1. Y2MgSi2 (P4/mbm): phonons alone in r2SCAN, at 300 K electron λ_mfp (300 K, r2SCAN, any SOC correction applied) 10.3 nm, phonon contribution to the electrical resistivity at 300 K 33.59 uOhm cm